{"compound": "double perovskite Cl6Cs2HoNa", "method": "r2SCAN+rVV10", "vibrational entropy (50 K) [J/(mol K)]": 91, "vibrational entropy (100 K) [J/(mol K)]": 200, "vibrational entropy (200 K) [J/(mol K)]": 346, "vibrational entropy (298 K) [J/(mol K)]": 440, "vibrational entropy (600 K) [J/(mol K)]": 610, "vibrational entropy (1000 K) [J/(mol K)]": 737}